Computed values

1. KLiPdCl6 (P312), -2.4% biaxial strain in the (11-20) plane: DFT-r2SCAN lowest ω_opt(Γ) (< 0 if imaginary) 43.88 cm-1, direction-averaged optical dielectric constant 3.391, static refractive index n(0) averaged over directions 1.842
2. Cu₇Sn (Fm3̄m): DFT-HSE06 lowest ω_opt(Γ) (< 0 if imaginary) 78.20 cm-1
3. InSbSe₂ (P4/mmm): MACE-MPA-0 (machine-learned potential) lowest ω_opt(Γ) (< 0 if imaginary) -80.60 cm-1
4. Ti₂RuCu (Fm3̄m): DFT-HSE06 lowest ω_opt(Γ) (< 0 if imaginary) 146.1 cm-1
5. Zr3Ti6CN2 (C2/m), +1.6% biaxial strain in the (001) plane: DFT-r2SCAN lowest ω_opt(Γ) (< 0 if imaginary) 116.2 cm-1
6. Mg₃Cd₃Se₅Te (P3m1), -2.4% [0001] uniaxial strain, lateral dimensions fixed: DFT-r2SCAN lowest ω_opt(Γ) (< 0 if imaginary) 20.60 cm-1
7. CaClI (C2/m), -3% uniaxial strain along [001]: PBEsol+D3 lowest ω_opt(Γ) (< 0 if imaginary) 42.64 cm-1
8. CaCuP2 (Cmcm): MACE-MPA-0 (machine-learned potential) lowest ω_opt(Γ) (< 0 if imaginary) -47.03 cm-1
9. HPbSeCl (C2/m), +1.5% equibiaxial strain in (001): rVV10 lowest ω_opt(Γ) (< 0 if imaginary) 29.43 cm-1
10. MnCo₅As (P4/mmm): DFT-PBEsol (remark: doubtful) lowest ω_opt(Γ) (< 0 if imaginary) 179.7 cm-1
11. ordered Ba₀.₅Sr₀.₅SO₄ (R3̄), P = 15 GPa: DFT-HSE06 lowest ω_opt(Γ) (< 0 if imaginary) -51.56 cm-1
12. HfRuIrAl (F4̄3m): DFT (LDA) lowest ω_opt(Γ) (< 0 if imaginary) 175.2 cm-1
13. TaSi3CGe3 (R3m): DFT-r2SCAN lowest ω_opt(Γ) (< 0 if imaginary) 50.26 cm-1
14. Cr5Re2 (I4/mmm): PET-OMat-S (machine-learned potential) lowest ω_opt(Γ) (< 0 if imaginary) 94.58 cm-1
15. CuSiP₂ (Ima2): MACE-MPA-0 (machine-learned potential) lowest ω_opt(Γ) (< 0 if imaginary) 56.40 cm-1
16. SrPtGa₃ (I4mm): PET-OMAD-S (machine-learned potential) lowest ω_opt(Γ) (< 0 if imaginary) 76.16 cm-1
17. Mg4S2SeTe (Cm): DFT-r2SCAN lowest ω_opt(Γ) (< 0 if imaginary) 75.59 cm-1
18. ordered Ga₀.₂Al₀.₈N (Imm2): r2SCAN+D3(BJ)-ATM lowest ω_opt(Γ) (< 0 if imaginary) 162.1 cm-1, direction-averaged optical dielectric constant 4.451, static refractive index n(0) averaged over directions 2.110
19. ordered Cd₀.₂₅Zn₀.₇₅S (Amm2), -0.8% equibiaxial strain in (001): DFT-r2SCAN lowest ω_opt(Γ) (< 0 if imaginary) 49.17 cm-1, direction-averaged optical dielectric constant 5.476, static refractive index n(0) averaged over directions 2.340
20. Sr₃TiFe₂O₉ (P4/mmm): PET-OMat-S (machine-learned potential) lowest ω_opt(Γ) (< 0 if imaginary) 26.44 cm-1
21. Ca₂Zn₂OSe₂F₂ (I4/mmm): DFT-PBEsol lowest ω_opt(Γ) (< 0 if imaginary) -61.56 cm-1, direction-averaged optical dielectric constant 5.551, static refractive index n(0) averaged over directions 2.356
22. Ga5AlP3As3 (P3m1): PET-MAD-S 1.6 (machine-learned potential) lowest ω_opt(Γ) (< 0 if imaginary) 43.35 cm-1, average κL at room temperature 25.52 W/m-K, phonon thermal conductivity perpendicular to the c-axis at room temperature 30.28 W/m-K, c-axis lattice thermal conductivity at room temperature 15.99 W/m-K, isotropic average of the lattice thermal conductivity tensor at room temperature in the absence of isotopic disorder 26.03 W/m-K
23. NaRuF₆ (R3̄), +1% biaxial strain in (0001), no Poisson relaxation: DFT-r2SCAN lowest ω_opt(Γ) (< 0 if imaginary) 77.09 cm-1
24. ordered Mg₀.₂Zn₀.₈Se (I4̄m2): PET-MAD-S 1.6 (machine-learned potential) lowest ω_opt(Γ) (< 0 if imaginary) 49.45 cm-1
25. NiB2 (Pmmn): PET-OMat-S (machine-learned potential) lowest ω_opt(Γ) (< 0 if imaginary) 175.2 cm-1
26. BeMg₄Te₅ (I4̄): PET-MAD-S 1.6 (machine-learned potential) lowest ω_opt(Γ) (< 0 if imaginary) 63.57 cm-1
27. CaPdAg (Imma): DFT-PBEsol lowest ω_opt(Γ) (< 0 if imaginary) 69.78 cm-1, electron-phonon mass enhancement parameter λ 0.134, electron mean free path (EMFP) at room temperature 22.75 nm
28. Rh₂ZnAl (Fm3̄m), +2% axial strain in the [001] direction: MACE-MPA-0 (machine-learned potential) lowest ω_opt(Γ) (< 0 if imaginary) 174.5 cm-1
29. Ag2Au2SnPbO4 (C2): DFT-r2SCAN lowest ω_opt(Γ) (< 0 if imaginary) 25.62 cm-1
30. Li5PS (P4/mmm), +1.6% uniaxial strain along [001]: DFT-r2SCAN lowest ω_opt(Γ) (< 0 if imaginary) 165.1 cm-1, direction-averaged optical dielectric constant 5.186, static refractive index n(0) averaged over directions 2.277, ne − no -0.009
31. ordered In₀.₅Ga₀.₅P₀.₅As₀.₅ (R3m): DFT-r2SCAN lowest ω_opt(Γ) (< 0 if imaginary) 43.39 cm-1
32. Hf₄GaPbAs₆ (I4̄2m): DFT-PBEsol lowest ω_opt(Γ) (< 0 if imaginary) 58.06 cm-1